DFT results

MgBeSi$_{2}$P$_{4}$ (space group I-4, No. 82) was studied in PET-OMat-S (machine-learned potential), where its bulk modulus equals 81 GPa. HfZr4Au (space group P4/mmm) was studied in PET-OMAD-S (machine-learned potential), where its bulk modulus equals 98 GPa. Ru2GaSn (space group Fm-3m) was studied in r²SCAN, where its bulk modulus equals 209 GPa. Within PBEsol, GaAl$_{5}$Sb$_{3}$As$_{3}$ (space group P3m1, No. 156) is found to have a bulk modulus of 60 GPa. Within HSE03, Rh$_{2}$Cu$_{2}$Zn$_{3}$ (space group R-3m, No. 166) is found to have a bulk modulus of 144 GPa. Within r²SCAN+rVV10, SrY3Si4 (space group P-1) is found to have a bulk modulus of 80 GPa. Within PET-OMat-S (machine-learned potential), Ba$_{4}$Cd (space group I4/m, No. 87) is found to have a bulk modulus of 11 GPa. PbY$_{2}$ThTe$_{6}$ (space group C2/m, No. 12) was studied in r²SCAN+rVV10, where its bulk modulus equals 28 GPa. TiV5Sn2 (space group P-4m2) was studied in r²SCAN, where its bulk modulus equals 117 GPa. Within SG4, TaNiCuSi$_{2}$ (space group I-4m2, No. 119) is found to have a bulk modulus of 204 GPa. GaZrBr$_{7}$ (space group Pc, No. 7) was studied in r²SCAN+rVV10, where its bulk modulus equals 10 GPa. Within r²SCAN, HfNi5B2 (space group Immm) is found to have a bulk modulus of 245 GPa.